DFT results

## GaSbY2 in Cmcm
r2SCAN+rVV10 results
DOS(EF): 0.30 per eV per atom

## CaY in P-3m1
DFT-r2SCAN results
DOS(EF): 0.75 per eV per atom

## Ca3Ga4Pd4 in I-43m
DFT-r2SCAN results
DOS(EF): 0.24 per eV per atom

## LuNi2O4 in Fd-3m
r2SCAN+U results
DOS(EF): 0.49 per eV per atom

## Ti8NiCu3 in P4/mmm
DFT-r2SCAN results
DOS(EF): 0.54 per eV per atom

## La6P5 in C2/m
r2SCAN+rVV10 results
DOS(EF): 0.41 per eV per atom

## Ti5Ru6Al in Immm
DFT-r2SCAN results
DOS(EF): 0.23 per eV per atom

## AgP2Pt5 in Immm
DFT-r2SCAN results
DOS(EF): 0.46 per eV per atom

## IrZr2 in I4/mcm
DFT-r2SCAN results
DOS(EF): 0.97 per eV per atom

## Al4MnNi5 in P4/mmm
DFT-r2SCAN results
DOS(EF): 0.45 per eV per atom

## InRu5Ta4 in P4/mmm
DFT-r2SCAN results
DOS(EF): 0.75 per eV per atom

## Ga5La2Rh3 in Ibam
DFT-r2SCAN results
DOS(EF): 0.46 per eV per atom

## As3Co2Pd4 in Amm2
DFT-r2SCAN results
DOS(EF): 0.32 per eV per atom

## RhVZn in P4/nmm
DFT-r2SCAN results
DOS(EF): 0.47 per eV per atom

## AuCa5Rh2 in I4/mcm
DFT-r2SCAN results
DOS(EF): 0.51 per eV per atom

## AlLa2Pt4Zn3 in P-4m2
DFT-r2SCAN results
DOS(EF): 0.46 per eV per atom

## Li2Mg2RuPdSn2 in P-4m2
DFT-r2SCAN results
DOS(EF): 0.44 per eV per atom

## Au8Ca2GaZn3 in C222
DFT-r2SCAN results
DOS(EF): 0.33 per eV per atom

## Am2Mn2O7 in Fd-3m
r2SCAN+U results
DOS(EF): 0.44 per eV per atom

## Ir3SiY3 in C2/m
DFT-r2SCAN results
DOS(EF): 0.44 per eV per atom

## CPtV2 in P63/mmc
DFT-r2SCAN results
DOS(EF): 0.56 per eV per atom

## Hf4Rh3Ru in I4/mmm
DFT-r2SCAN results
DOS(EF): 0.70 per eV per atom

## AlGa3Zn3 in P63/m
DFT-r2SCAN results
DOS(EF): 0.35 per eV per atom

## Au2BiGa in R-3m
DFT-r2SCAN results
DOS(EF): 0.40 per eV per atom

## AlAu2 in Pnma
DFT-r2SCAN results
DOS(EF): 0.20 per eV per atom

## Ga9Ir3Y2 in Cmcm
DFT-r2SCAN results
DOS(EF): 0.25 per eV per atom

## HfTiCu3 in P4/nmm
DFT-r2SCAN results
DOS(EF): 0.29 per eV per atom

## As3C3Mo2V4 in C2/c
DFT-r2SCAN results
DOS(EF): 0.54 per eV per atom

## Ni2CuZn3 in P4/mmm
DFT-r2SCAN results
DOS(EF): 0.34 per eV per atom

## Ca2Au2Ga in C2/m
DFT-r2SCAN results
DOS(EF): 0.60 per eV per atom

## In6IrSr in P4/mmm
DFT-r2SCAN results
DOS(EF): 0.32 per eV per atom

## CaSc5Bi6 in C2/m
r2SCAN+rVV10 results
DOS(EF): 0.19 per eV per atom